Simulation summary

According to GGA-PBEsol, LiNaNb<sub>2</sub>O<sub>6</sub> in Pmm2 has a lowest optical phonon at the zone centre (negative if imaginary) of 78.27 cm⁻¹, a mean electronic relative permittivity of 5.011 and a long-wavelength refractive index (mean over directions) of 2.239. At the GGA-PBEsol level, LaScCu2 in P4/mmm, no. 123 shows a lowest optical phonon at the zone centre (negative if imaginary) of 75.49 cm⁻¹. At the HSE06 level, Ca<sub>2</sub>CdNi<sub>2</sub> in Immm shows a lowest optical phonon at the zone centre (negative if imaginary) of 98.35 cm⁻¹. According to GGA-PBEsol, Sn<sub>2</sub>Ge<sub>3</sub>Se<sub>2</sub>Te<sub>3</sub> in Imm2 has a lowest optical phonon at the zone centre (negative if imaginary) of -88.99 cm⁻¹. At the LDA level, GePb<sub>2</sub>C<sub>2</sub>Sn in I-4m2 shows a lowest optical phonon at the zone centre (negative if imaginary) of 36.59 cm⁻¹. At the B3LYP level, SiGe in P3m1 (at 6 gigapascals) shows a lowest optical phonon at the zone centre (negative if imaginary) of 63.49 cm⁻¹. According to MACE-MPA-0 (machine-learned potential), Ni<sub>3</sub>InSi<sub>2</sub> in P6/mmm has a lowest optical phonon at the zone centre (negative if imaginary) of 47.11 cm⁻¹. According to rVV10, InGeS<sub>3</sub> in C2/m (under biaxial strain of -3% in the (001) plane, other dimensions fixed) has a lowest optical phonon at the zone centre (negative if imaginary) of 25.49 cm⁻¹. According to PET-OMat-S (machine-learned potential), Sr<sub>5</sub>MgS<sub>6</sub> in C2/m (+1.2% [010] uniaxial strain) has a lowest optical phonon at the zone centre (negative if imaginary) of 69.05 cm⁻¹. According to GGA-PBEsol, CdHg3Te4 in Amm2 (+1.8% shear strain between [001] and [100]) has a lowest optical phonon at the zone centre (negative if imaginary) of 18.99 cm⁻¹. According to HSE06, WRuCoCu in Pmmm has a lowest optical phonon at the zone centre (negative if imaginary) of 97.74 cm⁻¹. According to PET-OMAD-S+D3(BJ) (machine-learned potential), NaPt<sub>2</sub>Se<sub>3</sub> in R-3m (remark: doubtful: it relaxed to a cell whose proportions differ from the given one's by over 8%) has a lowest optical phonon at the zone centre (negative if imaginary) of 62.12 cm⁻¹.